Task: estimate the r2SCAN+rVV10 result for Rb$_3$S$_8$TiU$_3$ (No. 166).
Answer: energy above hull 33 meV/atom, cohesive energy 5.06 eV/atom, states at Fermi level 0.29 per eV per atom, unenhanced Sommerfeld coefficient 10.1 mJ/(mol K²), density 4.99 g/cm³ and formation energy with spin-orbit coupling -1.722 eV/atom

Q: What does DFT (r2SCAN) give for MgNiZn$_3$ (No. 1)?
A: The energy above hull is 70 meV/atom, the cohesive energy is 2.32 eV/atom, the states at Fermi level is 0.28 per eV per atom, the unenhanced Sommerfeld coefficient is 3.30 mJ/(mol K²) and the density is 6.52 g/cm³.

Q: What does DFT (r2SCAN) give for Al$_2$Pt$_5$Sr (No. 71)?
A: The energy above hull is 59 meV/atom, the cohesive energy is 5.59 eV/atom, the states at Fermi level is 0.29 per eV per atom, the unenhanced Sommerfeld coefficient is 5.44 mJ/(mol K²), the density is 13.14 g/cm³ and the formation energy with spin-orbit coupling is -0.875 eV/atom.

Q: What does DFT (r2SCAN) give for Ti4FeIr (P4/mmm)?
A: The energy above hull is 63 meV/atom, the cohesive energy is 5.51 eV/atom, the states at Fermi level is 0.70 per eV per atom, the unenhanced Sommerfeld coefficient is 9.96 mJ/(mol K²), the density is 8.26 g/cm³ and the formation energy with spin-orbit coupling is -0.421 eV/atom.

Q: What does DFT (r2SCAN) give for YRh2Ga5 (Immm)?
A: The energy above hull is 127 meV/atom, the cohesive energy is 4.28 eV/atom, the states at Fermi level is 0.38 per eV per atom, the unenhanced Sommerfeld coefficient is 7.20 mJ/(mol K²) and the density is 7.72 g/cm³.

Task: estimate the DFT (r2SCAN) result for TlPb2IrO8 (Cmmm).
Answer: energy above hull 59 meV/atom, cohesive energy 3.98 eV/atom, states at Fermi level 0.06 per eV per atom, unenhanced Sommerfeld coefficient 1.6 mJ/(mol K²), density 9.73 g/cm³ and formation energy with spin-orbit coupling -0.811 eV/atom

Task: estimate the DFT (r2SCAN) result for Si$_4$Ti$_5$ (No. 62).
Answer: energy above hull 0.0 meV/atom, cohesive energy 5.49 eV/atom, states at Fermi level 0.52 per eV per atom, unenhanced Sommerfeld coefficient 11.07 mJ/(mol K²) and density 4.30 g/cm³
Experiment gives Si4Ti5 (tetragonal, P41212) a density of 4.25 g/cm³.

Task: estimate the DFT (r2SCAN) result for Ga$_2$Sn$_2$Zr$_5$ (No. 64).
Answer: energy above hull 92 meV/atom, cohesive energy 5.13 eV/atom, states at Fermi level 0.69 per eV per atom, unenhanced Sommerfeld coefficient 14.67 mJ/(mol K²), density 7.07 g/cm³ and formation energy with spin-orbit coupling -0.615 eV/atom